Calculated properties

Within Boltzmann equation in the hybrid HSE06, MgNiO2 (I41/amd) (remark: without scattering by spins) is found to have a ratio of the best direction's lattice thermal conductivity to the worst's at 300 K by the Boltzmann equation in HSE06 of 1.03, a lattice thermal conductivity in its worst direction at 300 K by the Boltzmann equation in HSE06 of 34.53 W/(m K), a mean lattice thermal conductivity at 300 K by the Boltzmann equation in HSE06 of 35.26 W/(m K) and a mean lattice thermal conductivity in HSE06 at 300 K in grains of 20 nm of 7.1 W/(m K).